First-principles data

[HSE06 hybrid DFT] melt-quenched amorphous HfSiO4, hafnium-site tantalum, site average (remark: this method missed its lab check; a learned potential made the glass; only 3 of 6 sites gave a value; often inside a band): vertical level above valence band (charge 0 to -1) = 6.10 eV, vertical level below conduction band (charge 0 to -1) = -0.16 eV
[HSE06 hybrid DFT] melt-quenched amorphous Si2N2O, silicon-site titanium, site average (remark: this method missed its lab check in oxides; a learned potential made the glass; only 2 of 6 sites gave a value): vertical level above valence band (charge -1 to -2) = 4.93 eV, vertical level below conduction band (charge -1 to -2) = -0.27 eV
[HSE06 hybrid DFT] melt-quenched amorphous Ta2O5, tantalum-site lanthanum, site average (remark: this method missed its lab check; a learned potential made the glass; only 2 of 6 sites gave a value): vertical level above valence band (charge -2 to -1) = 0.33 eV, vertical level below conduction band (charge -2 to -1) = 4.64 eV
[HSE06 hybrid DFT] amorphous SiO2, Sb on Si's site, mean over sites (remark: this method missed its lab check; a learned potential made the glass; HSE06 spreads holes too much in silica): vertical level above valence band (charge +1 to 0) = 4.91 eV, vertical level below conduction band (charge +1 to 0) = 2.59 eV, vertical level above valence band (charge 0 to +1) = 0.82 eV, vertical level below conduction band (charge 0 to +1) = 6.68 eV, vertical level above valence band (charge 0 to -1) = 5.23 eV, vertical level below conduction band (charge 0 to -1) = 2.27 eV
[HSE06 hybrid DFT] amorphous LaAlO3, As on Al's site, mean over sites (remark: this method missed its lab check; a learned potential made the glass; only 1 of 6 sites gave a value): vertical level above valence band (charge +2 to +1) = 5.03 eV, vertical level below conduction band (charge +2 to +1) = 0.17 eV, vertical level above valence band (charge 0 to -1) = 5.87 eV, vertical level below conduction band (charge 0 to -1) = -0.54 eV
[HSE06 hybrid DFT] melt-quenched amorphous Al2HfO5, aluminum-site arsenic, site average (remark: this method missed its lab check; a learned potential made the glass; only 3 of 6 sites gave a value): vertical level above valence band (charge 0 to -1) = 6.08 eV, vertical level below conduction band (charge 0 to -1) = -0.21 eV
[HSE06 hybrid DFT] melt-quenched amorphous Al3NO3, oxygen-site carbon, site average (remark: this method missed its lab check in oxides; a learned potential made the glass; often inside a band): vertical level above valence band (charge +1 to +2) = 0.03 eV, vertical level below conduction band (charge +1 to +2) = 4.54 eV, vertical level above valence band (charge -1 to -2) = 4.56 eV, vertical level below conduction band (charge -1 to -2) = 0.01 eV
[HSE06 hybrid DFT] melt-quenched amorphous Hf2Si2N2O5, hafnium-site titanium, site average (remark: this method missed its lab check in oxides; a learned potential made the glass): vertical level above valence band (charge -2 to -1) = 2.72 eV, vertical level below conduction band (charge -2 to -1) = 1.74 eV
[HSE06 hybrid DFT] melt-quenched amorphous AlN, aluminum-site nickel, site average (remark: this method missed its lab check in oxides; a learned potential made the glass; often inside a band): vertical level above valence band (charge -1 to -2) = 3.99 eV, vertical level below conduction band (charge -1 to -2) = -0.47 eV
[HSE06 hybrid DFT] melt-quenched amorphous GeO2, germanium-site tungsten, site average (remark: this method missed its lab check; a learned potential made the glass): vertical level above valence band (charge +2 to +1) = 3.88 eV, vertical level below conduction band (charge +2 to +1) = 1.37 eV, vertical level above valence band (charge +1 to +2) = 1.22 eV, vertical level below conduction band (charge +1 to +2) = 4.00 eV, vertical level above valence band (charge 0 to +1) = 0.91 eV, vertical level below conduction band (charge 0 to +1) = 4.30 eV
[HSE06 hybrid DFT] melt-quenched amorphous WO3, tungsten-site phosphorus, site average (remark: this method missed its lab check; a learned potential made the glass): vertical level above valence band (charge 0 to -1) = 3.09 eV, vertical level below conduction band (charge 0 to -1) = 0.66 eV
[HSE06 hybrid DFT] melt-quenched amorphous Al2MgO4, copper in an interstitial position, site average (remark: this method missed its lab check; a learned potential made the glass): vertical level above valence band (charge 0 to +1) = 2.64 eV, vertical level below conduction band (charge 0 to +1) = 2.54 eV, vertical level above valence band (charge -1 to 0) = 2.51 eV, vertical level below conduction band (charge -1 to 0) = 2.66 eV
[HSE06 hybrid DFT] amorphous Al2SiO5, P on Si's site, mean over sites (remark: this method missed its lab check; a learned potential made the glass; HSE06 spreads holes too much in silica): vertical level above valence band (charge 0 to +1) = 1.14 eV, vertical level below conduction band (charge 0 to +1) = 4.60 eV, vertical level above valence band (charge -1 to 0) = 0.71 eV, vertical level below conduction band (charge -1 to 0) = 5.03 eV
[HSE06 hybrid DFT] melt-quenched amorphous Si4N2O5, nitrogen-site fluorine, site average (remark: this method missed its lab check in oxides; a learned potential made the glass; HSE06 spreads holes too much in silica; only 1 of 6 sites gave a value): vertical level above valence band (charge 0 to -1) = 6.22 eV, vertical level below conduction band (charge 0 to -1) = -0.61 eV
[HSE06 hybrid DFT] melt-quenched amorphous SiN1.333, silicon-site indium, site average (remark: this method missed its lab check in oxides; a learned potential made the glass; only 2 of 6 sites gave a value): vertical level above valence band (charge 0 to -1) = 2.33 eV, vertical level below conduction band (charge 0 to -1) = 1.82 eV, vertical level above valence band (charge -2 to -1) = 1.78 eV, vertical level below conduction band (charge -2 to -1) = 2.38 eV, vertical level above valence band (charge -2 to -3) = 4.27 eV, vertical level below conduction band (charge -2 to -3) = -0.11 eV
[HSE06 hybrid DFT] amorphous Al2O3, Sb on Al's site, mean over sites (remark: this method missed its lab check; a learned potential made the glass): vertical level above valence band (charge +2 to +1) = 4.36 eV, vertical level below conduction band (charge +2 to +1) = 1.10 eV, vertical level above valence band (charge +1 to +2) = 0.65 eV, vertical level below conduction band (charge +1 to +2) = 4.82 eV, vertical level above valence band (charge +1 to 0) = 3.95 eV, vertical level below conduction band (charge +1 to 0) = 1.51 eV
[HSE06 hybrid DFT] melt-quenched amorphous HfO2, platinum in an interstitial position, site average (remark: this method missed its lab check; a learned potential made the glass): vertical level above valence band (charge +4 to +3) = 3.06 eV, vertical level below conduction band (charge +4 to +3) = 2.56 eV, vertical level above valence band (charge +3 to +2) = 2.68 eV, vertical level below conduction band (charge +3 to +2) = 2.94 eV, vertical level above valence band (charge +2 to +1) = 4.77 eV, vertical level below conduction band (charge +2 to +1) = 0.85 eV
[HSE06 hybrid DFT] melt-quenched amorphous TiO2, titanium-site germanium, site average (remark: this method missed its lab check; a learned potential made the glass; only 2 of 6 sites gave a value): vertical level above valence band (charge -2 to -1) = 1.99 eV, vertical level below conduction band (charge -2 to -1) = 2.23 eV
[HSE06 hybrid DFT] amorphous SrTiO3, In on Ti's site, mean over sites (remark: this method missed its lab check; a learned potential made the glass): vertical level above valence band (charge 0 to -1) = 2.60 eV, vertical level below conduction band (charge 0 to -1) = 2.25 eV, vertical level above valence band (charge -3 to -2) = 2.09 eV, vertical level below conduction band (charge -3 to -2) = 2.75 eV
[HSE06 hybrid DFT] amorphous ZrO2, Gd on Zr's site, mean over sites (remark: this method missed its lab check; a learned potential made the glass; only 2 of 6 sites gave a value): vertical level above valence band (charge -1 to 0) = 0.05 eV, vertical level below conduction band (charge -1 to 0) = 5.27 eV
[HSE06 hybrid DFT] melt-quenched amorphous La2O3, electrons trapped by the film itself, site average (remark: this method missed its lab check; a learned potential made the glass; only 2 of 6 sites gave a value): vertical level above valence band (charge -1 to -2) = 4.87 eV, vertical level below conduction band (charge -1 to -2) = -0.19 eV
[HSE06 hybrid DFT] melt-quenched amorphous Y2O3, yttrium-site hafnium, site average (remark: this method missed its lab check; a learned potential made the glass; only 1 of 6 sites gave a value): vertical level above valence band (charge -1 to 0) = 2.92 eV, vertical level below conduction band (charge -1 to 0) = 2.18 eV